Simulation summary

CaMg2Sb2 (I4/mmm) by GGA-PBEsol → cell volume 272.7 Å³, number of formula units Z 2
ZnY4S2 (Cmcm, no. 63) by r²SCAN → volume of the conventional unit cell (Z = 4) 676.8 Å³, volume per atom 24.17 Å³
ZnAuNi6N2 (Fm-3m, no. 225) by r²SCAN → conventional cell volume (40 atoms) 426.8 Å³
Ni4Re (I4/m, no. 87) by SevenNet-0 (machine-learned potential) → cell volume (Z = 2) 116.5 Å³
Pb2HfSiO8 (I-4m2, no. 119) by PET-OMat-S (machine-learned potential) → conventional cell volume 320.4 Å³, number of atoms in the cell 24, volume per atom 13.35 Å³
Li3BC2 (C2/m, no. 12) by vdW-DF-cx → unit-cell volume 694.1 Å³, number of formula units Z 12, volume per atom 9.640 Å³
NbSrKPO6 (F-43m, no. 216) by MACE-MPA-0 (machine-learned potential) → volume of the unit cell 456.5 Å³, number of formula units Z 4, volume per atom 11.41 Å³
AsTe (Fm-3m) by GGA-PBEsol → conventional cell volume 200.1 Å³, number of formula units Z 4
Sn4S6TeSe (Pm, no. 6) by r2SCAN+D3(BJ) → volume of the conventional unit cell 308.7 Å³, number of formula units Z 1
SnSi2N4 (P21/m, no. 11) by PET-OMAD-S (machine-learned potential) → unit cell volume 172.9 Å³, number of atoms in the cell 14
InCo2Cr Heusler alloy by BEEF-vdW → cell volume V 215.5 Å³, number of atoms in the cell 16
Pb3GeO4 (Cm, no. 8) by rev-vdW-DF2 → conventional cell volume 287.9 Å³, number of formula units Z 2